Simulation summary

crystal  space group  case  theory  result
erbium copper silicide ErCu2Si2  I4/mmm  (001) facet, terminated by half a layer of Er, with Si beneath  r²SCAN  tensile surface stress averaged over directions 0.8 N/m
STO  I4/m  under biaxial strain of -1% in the (001) plane  PET-OMAD-S (machine-learned potential)  energy relative to the unstrained cell 0.761 meV/atom; mean in-plane stress, positive in tension -0.940 GPa
barium indium oxide Ba12In3O4  Im-3  -  r2SCAN+rVV10  plasma frequency 1.68 eV; rms Fermi velocity 2.63 ×10⁵ m/s; resistivity times mean free path 48.4 ×10⁻¹⁶ Ω m²
silver scandium fluoride Ag5ScF8  I-4  -  r²SCAN  electron mass (in the ab plane) 0.52 m_e; electron mass (along c) 0.47 m_e
rubidium beryllium vanadium fluoride RbBe2VF8  R-3  -  r2SCAN+U  mean spins with what they induce (V) 2 μB
sodium lead indium bromide NaPbIn2Br6  R3  -  HSE06  theoretical band gap 0.54 eV
AgInSeS  Cc  -  r2SCAN+rVV10  energy above hull 5 meV/atom; cohesive energy 3.42 eV/atom; density 5.38 g/cm³
Sc12Co5Sn intermetallic  Immm  -  r²SCAN  states at the Fermi level 0.55 per eV per atom
CdGeO3  R-3c  on the lattice of ZnGeO3  PBEsol  theoretical band gap 1.83 eV
MgZnTe2  I-42d  neutral Te vacancy, Te-rich  r2SCAN+rVV10  formation energy 3.62 eV
Ca2CuAu3Sn4 intermetallic  P-4m2  -  r²SCAN  resistivity times mean free path along worst axis 17.4 ×10⁻¹⁶ Ω m²
scheelite-type lithium scandium tetrafluoride  -  (112) facet, F-terminated, with F and F beneath  r²SCAN  outer atoms move out from slab middle (F) -0.02 Å
Lu4O5  P63/mmc  -  r²SCAN  density 9.37 g/cm³; energy above competing phases 196 meV/atom; cohesive energy 6.88 eV/atom
strontium yttrium palladium boride SrYPd6B  F-43m  -  r²SCAN  theoretical band gap 0.00 eV
MgGa2Te2Se2  R-3m  -  r2SCAN+rVV10  formation energy -0.79 eV/atom
Mn6RuPt  P4/mmm  -  r²SCAN  mean Bader basin volume (Mn) 12.1 Å³; mean Bader basin volume (Ru) 18.8 Å³; mean Bader basin volume (Pt) 21.6 Å³